Formula & Symmetry & Functional & Remark & Result \\
\hline
RbLaSi(CN2)4 & I-4 & HSE06 hybrid DFT & - & optical permittivity ε_opt 2.98; index of refraction (n) 1.73; birefringence Δn 0.196; reflectance R (hν < E_g) 0.071; optical polarizability 23.6 Å³ per formula unit \\
BaZnF4 & Cmc21 & r2SCAN meta-GGA & - & optical permittivity ε_opt 2.40 \\
MnSbS2Br & C2/m & r2SCAN+rVV10 and PBEsol+U & - & optical permittivity ε_opt 8.72; lattice contribution to the permittivity ε_latt 21.4; index of refraction (n) 2.95; birefringence Δn 0.524; reflectance R (hν < E_g) 0.244; optical polarizability 19.6 Å³ per formula unit \\
MgCoSnO4 & Imma & r2SCAN+U and HSE06 & - & optical permittivity ε_opt 3.50; lattice contribution to the permittivity ε_latt 5.15; index of refraction (n) 1.87; birefringence Δn 0.073; reflectance R (hν < E_g) 0.092; optical polarizability 8.87 Å³ per formula unit \\
Mo3Se2S4 & P3m1 & HSE06 hybrid DFT & - & optical permittivity ε_opt 11.3; index of refraction (n) 3.36; birefringence Δn 1.544; reflectance R (hν < E_g) 0.293; optical polarizability 32.4 Å³ per formula unit \\
BaTm2ZnO5 & Pnma & PBE0 & - & optical permittivity ε_opt 3.93 \\
Ba3Sc2O5Te & P4/mmm & r2SCAN meta-GGA & - & optical permittivity ε_opt 4.89; lattice contribution to the permittivity ε_latt 17.4; index of refraction (n) 2.21; birefringence Δn 0.007; reflectance R (hν < E_g) 0.142; optical polarizability 28.3 Å³ per formula unit \\
CrVW2O8 & Cmmm & HSE06 hybrid DFT & - & optical permittivity ε_opt 5.86; index of refraction (n) 2.42; birefringence Δn 0.205; reflectance R (hν < E_g) 0.173; optical polarizability 19.1 Å³ per formula unit \\
BaAgAuGeS4 & C2 & HSE06 hybrid DFT & - & optical permittivity ε_opt 5.81; index of refraction (n) 2.41; birefringence Δn 0.204; reflectance R (hν < E_g) 0.171; optical polarizability 28.2 Å³ per formula unit \\
TmP5 & P21/m & HSE06 hybrid DFT & - & optical permittivity ε_opt 10.7; index of refraction (n) 3.28; birefringence Δn 0.175; reflectance R (hν < E_g) 0.283; optical polarizability 21.8 Å³ per formula unit \\
Zn2NCl & Pna21 & r2SCAN meta-GGA & has imaginary modes & optical permittivity ε_opt 4.34; lattice contribution to the permittivity ε_latt 13.8; index of refraction (n) 2.08; birefringence Δn 0.047; reflectance R (hν < E_g) 0.124; optical polarizability 8.48 Å³ per formula unit \\
LiB2N2H11 & P21/c & HSE06 hybrid DFT & - & optical permittivity ε_opt 2.46; index of refraction (n) 1.57; birefringence Δn 0.023; reflectance R (hν < E_g) 0.049; optical polarizability 9.38 Å³ per formula unit \\